| Formula | Symmetry | System | Method | Remark | Result |
|---|---|---|---|---|---|
| Ba2CoNZn | P4/mmm | - | HSE06 | - | softest optical mode frequency at q = 0 (negative if unstable) 37.96 1/cm |
| ordered Ba0.5Ca0.5LiZn | P-3m1 | - | PET-MAD-S 1.6 (machine-learned potential) | - | softest optical mode frequency at q = 0 (negative if unstable) 52.42 1/cm |
| MgO5Zr2 | Cmcm | - | rigid-ion Morse (force field) | - | softest optical mode frequency at q = 0 (negative if unstable) 64.58 1/cm |
| ordered Cd0.25Zn0.75Se0.75Te0.25 | P3m1 | +0.75% uniaxial strain along [11-20] | Stillinger-Weber (force field) | - | softest optical mode frequency at q = 0 (negative if unstable) 44.37 1/cm |
| BaKSb | P63/mmc | - | r2SCAN | - | softest optical mode frequency at q = 0 (negative if unstable) -32.23 1/cm |
| SnSi3C6 | Cm | at 10 GPa | r2SCAN | - | softest optical mode frequency at q = 0 (negative if unstable) 134.0 1/cm |
| Al3TaTi2 | Pmmm | - | HSE06 | - | softest optical mode frequency at q = 0 (negative if unstable) 77.66 1/cm |
| CsKNa2Te2 | P4mm | +2.4% biaxial strain in the (110) plane, other dimensions held | HSE06 | - | softest optical mode frequency at q = 0 (negative if unstable) 44.39 1/cm |
| AgMnO2 | C2/m | +1% biaxial strain in the (100) plane | HSE06 | not the ground state | softest optical mode frequency at q = 0 (negative if unstable) 84.23 1/cm |
| AuCu3In2 | Amm2 | - | MACE-MPA-0 (machine-learned potential) | - | softest optical mode frequency at q = 0 (negative if unstable) 45.21 1/cm |
| AlRu3Ti2 | P4/mmm | +3.6% biaxial strain in the (001) plane | r2SCAN | - | softest optical mode frequency at q = 0 (negative if unstable) 101.8 1/cm |
| Mn2Zr | I4/mmm | on the lattice of VMn2 | r2SCAN | - | softest optical mode frequency at q = 0 (negative if unstable) 209.5 1/cm |
| Na2P2Th | P-3m1 | +1.5% uniaxial strain along [0001] | PBEsol | - | softest optical mode frequency at q = 0 (negative if unstable) 122.8 1/cm; ⟨ε∞⟩ 9.747; n_avg (long-wavelength limit, mean over directions) 3.122 |
| Ta2Mn4GeSi | P4/mmm | - | r2SCAN | doubtful: it relaxed to a cell whose proportions differ from the given one's by over 8% | softest optical mode frequency at q = 0 (negative if unstable) 79.82 1/cm |
| Pd2B | Pnnm | +2% uniaxial strain along [001] | HSEsol | - | softest optical mode frequency at q = 0 (negative if unstable) 102.3 1/cm |
| AgCu7 | Fm-3m | - | GFN1-xTB (tight binding) | - | softest optical mode frequency at q = 0 (negative if unstable) 67.03 1/cm |